Computed values

Crystal & Space group & System & Method & Remark & Result \\
\hline
ordered Sr0.5Ca1.5Zn & P4mm & - & r²SCAN & - & electronic density of states near the Fermi level (within about 0.2 eV) 0.779 states/eV per atom; direction-averaged Drude plasma frequency 4.078 eV; basal-plane Drude plasma energy ħω_p 4.134 eV; intraband plasma energy for polarisation parallel to the c axis 3.964 eV; bulk resistivity × MFP, directional mean 17.16 10⁻¹⁶ Ω m²; in-plane ρ0 × λ (⊥ c) 16.79 10⁻¹⁶ Ω m² \\
rhombohedral InSe(0001) deposited on PbO(100) & - & - & r2SCAN+rVV10 with HSE06 band edges & - & valence-band edge of the film above that of the substrate -0.05 eV; conduction-band edge of the film above that of the substrate -1.82 eV \\
Ag2La7Te2 & Imm2 & - & r²SCAN & - & dNN(La–Ag) 3.09 Å; dNN(La–Te) 3.30 Å \\
Ga2MnMgO6 & R3 & - & r2SCAN with spin–orbit coupling & - & anisotropy constant K 0.013 MJ/m³; E_MCA 0.0077 meV per magnetic atom \\
InAg2Hf & P2/m & - & GGA-PBEsol & - & lowest optical phonon frequency at Γ (imaginary shown as negative) 28.96 cm-1 \\
TaS2Br2 & P-1 & - & r2SCAN+rVV10 & - & theoretical band gap energy Eg of the free-standing monolayer 1.88 eV; theoretical lowest single-layer direct bandgap 1.90 eV; theoretical monolayer band gap with spin-orbit coupling 1.85 eV \\
Fe7Co4Ga & P4/mmm & (112) surface & r²SCAN & - & surface formation energy 2.60 J m-2 \\
ordered InSe0.75S0.25 & P6_3mc & neutral indium vacancy (V_In), Wyckoff position 2b at (1/3, 2/3, 0.33), in the In-rich limit & r2SCAN+rVV10 & - & formation energy of the unrelaxed defect 4.27 eV \\
In2Ag13 & P-1 & - & PET-OMAD-S (machine-learned potential) & - & Voigt–Reuss–Hill shear modulus 33.25 GPa; Young's modulus (Voigt–Reuss–Hill average) 90.19 GPa; Poisson's ratio (Hill) 0.356; speed of sound (longitudinal, polycrystalline) 3.769 km/s; polycrystalline shear wave velocity 1.780 km/s; Debye characteristic temperature from elastic data 231.0 K \\
TaB/H-terminated diamond(111) metal-semiconductor junction & - & - & r2SCAN with HSE06 band edges & this method failed its lab check & Schottky barrier to the conduction band 4.47 eV; Schottky barrier to the valence band 0.82 eV \\
Bi3ScO6 & R-3 & electrons & r2SCAN with spin–orbit coupling & - & 300 K Seebeck coefficient when doped to 1e+18 carriers per cubic centimeter -594 μV K⁻¹; 300 K Seebeck coefficient when doped to 1e+19 carriers per cubic centimeter -396 μV K⁻¹; 300 K Seebeck coefficient when doped to 1e+20 carriers per cubic centimeter -205 μV K⁻¹; 300 K Seebeck coefficient when doped to 1e+21 carriers per cubic centimeter -67 μV K⁻¹ \\
Zr5ZnSb3 & P63/mcm & - & r²SCAN & - & interband ε2 averaged over 800–2500 nm 38 \\